Simulation summary

| crystal | space group | method | result |
|---|---|---|---|
| Ta₆OsRu | C2/m | r²SCAN | unit-cell volume 535.8 Å³; number of atoms in the cell 32 |
| Ge₂C | P-3m1 | GFN1-xTB (tight binding) | unit-cell volume (Z = 2) 106.5 Å³; volume per atom 17.75 Å³ |
| Li₂NbF₆ | P-31m | r²SCAN | unit-cell volume 96.75 Å³; number of formula units Z 1; volume per atom 10.75 Å³ |
| zinc-blende AlAs | - | PET-OMATPES (a learned potential that was trained on r2SCAN), at its own relaxed structure and not DFT's | unit-cell volume 182.9 Å³; number of formula units Z 4; volume per atom 22.86 Å³ |
| Ru2PS2Br | P21 | PET-MAD-S 1.6 (machine-learned potential) | unit-cell volume (Z = 2) 196.8 Å³; volume per atom 16.40 Å³ |
| TaNbPt₃ | Cmcm | r2SCAN-L | unit-cell volume 326.3 Å³; number of atoms in the cell 20; volume per atom 16.32 Å³ |
| Zn₃CdGa₂P₂N₈ | P1 | r2SCAN+SOC | unit-cell volume 176.6 Å³; number of formula units Z 1 |
| InGa₃Se₃S | P3m1 | vdW-DF2 | unit-cell volume 231.4 Å³; number of formula units Z 1; volume per atom 28.93 Å³ |
| NiAg₃ | Pmmm | PBEsol | unit-cell volume 60.24 Å³; number of formula units Z 1 |
| InAl3P4 | P3m1 | r²SCAN | unit-cell volume 174.2 Å³; number of formula units Z 1 |
| Cd₄Te₃Se | P-43m | bond-order (force field) | unit-cell volume (8 atoms) 258.5 Å³ |
| GaAl₂As₃ | P3m1 | GFN1-xTB (tight binding) | unit-cell volume (Z = 1) 134.6 Å³ |
| Ge₃Si₃N₈ | R-3m | PBE | unit-cell volume (hexagonal axes) 393.5 Å³; number of formula units Z 3 |
| K₃LuNb₂O₈ | P-3m1 | MACE-MPA-0 (machine-learned potential) | unit-cell volume (Z = 1) 254.1 Å³ |
| IrCu₂ | Immm | MACE-MPA-0 (machine-learned potential) | unit-cell volume (6 atoms) 77.64 Å³; volume per atom 12.94 Å³ |
| Mn8Ga3Ge | Amm2 | PBEsol | unit-cell volume (24 atoms) 301.0 Å³; volume per atom 12.54 Å³ |
| BPH₄ | Amm2 | r2SCAN+rVV10 | unit-cell volume 119.9 Å³; number of formula units Z 2 |
| Y8Si5C | I-4 | HSEsol | unit-cell volume 633.1 Å³; number of atoms in the cell 28 |
| NH4SnBr3 | R3 | r2SCAN+rVV10 | unit-cell volume (hexagonal axes, 27 atoms) 591.3 Å³ |
| AgH₄C₂N₃O₂ | P2₁/c | rVV10 | unit-cell volume (48 atoms) 525.3 Å³ |
| In₂GaAs₃ | I-4m2 | PBEsol+D3 | unit-cell volume 314.3 Å³; number of atoms in the cell 12 |
| Tl₃NbSe₄ | I-43m | PBE | unit-cell volume (16 atoms) 516.9 Å³ |
| tetragonal Ruddlesden-Popper Sr₃Hf₂O₇ | - | CHGNet 0.3.0 (machine-learned potential) | unit-cell volume (Z = 2) 359.3 Å³ |
| PtAu₄ | R-3m | PET-OMat-S (machine-learned potential) | unit-cell volume (hexagonal axes) 260.8 Å³; number of formula units Z 3; volume per atom 17.38 Å³ |